At the DFT (r2SCAN) level, Ge2Sb2Ti5 (Cmce, no. 64) shows an ωp,mid/ωp,max (principal values) of 0.98, a solar absorption efficiency of a flat surface of 49 %, a T_vis (daylight, 10 nm thick film) of 31 %, a negative of the ratio of the real to the imaginary part of the permittivity at 633 nm of 0.00, a power reflection coefficient at 633 nm of 44 % and a reflectance difference between polarizations at 633 nm of 1 points.

At the DFT (r2SCAN) level, Hf3Ru4Ta (P4/mmm, no. 123) shows an ωp,mid/ωp,max (principal values) of 1, a solar absorption efficiency of a flat surface of 46 %, a T_vis (daylight, 200 nm thick film) of 0.00 %, a negative of the ratio of the real to the imaginary part of the permittivity at 555 nm of 0.00, a power reflection coefficient at 555 nm of 49 % and a reflectance difference between polarizations at 555 nm of 2 points.

At the DFT (r2SCAN) level, B2 MnV shows an ωp,mid/ωp,max (principal values) of 1, a solar absorption efficiency of a flat surface of 46 %, a T_vis (daylight, 10 nm thick film) of 25 %, a negative of the ratio of the real to the imaginary part of the permittivity at 633 nm of 0.00, a power reflection coefficient at 633 nm of 47 % and a reflectance difference between polarizations at 633 nm of 0 points.

At the DFT (r2SCAN) level, Sb4PTe7 (P-3m1) shows an ωp,mid/ωp,max (principal values) of 1, a solar absorption efficiency of a flat surface of 23 %, a T_vis (daylight, 10 nm thick film) of 10 %, a negative of the ratio of the real to the imaginary part of the permittivity at 633 nm of 0.80, a power reflection coefficient at 633 nm of 79 % and a reflectance difference between polarizations at 633 nm of 2 points.

According to DFT (r2SCAN), FeGa12Tb4 (Im-3m, no. 229) has an ωp,mid/ωp,max (principal values) of 1, a solar absorption efficiency of a flat surface of 34 %, a T_vis (daylight, 10 nm thick film) of 16 %, a negative of the ratio of the real to the imaginary part of the permittivity at 300 nm of 0.561, a power reflection coefficient at 300 nm of 57 % and a reflectance difference between polarizations at 300 nm of 0 points.

According to DFT (r2SCAN), Cu4Sc3Si4 (Immm, no. 71) has an ωp,mid/ωp,max (principal values) of 0.82, a solar absorption efficiency of a flat surface of 49 %, a T_vis (daylight, 10 nm thick film) of 21 %, a negative of the ratio of the real to the imaginary part of the permittivity at 633 nm of 0.00, a power reflection coefficient at 633 nm of 50 % and a reflectance difference between polarizations at 633 nm of 4 points.

According to DFT (r2SCAN), Hg2In3 (I4/mmm, no. 139) has an ωp,mid/ωp,max (principal values) of 1, a solar absorption efficiency of a flat surface of 13 %, a T_vis (daylight, 10 nm thick film) of 18 %, a negative of the ratio of the real to the imaginary part of the permittivity at 633 nm of 1.52, a power reflection coefficient at 633 nm of 82 % and a reflectance difference between polarizations at 633 nm of 2 points.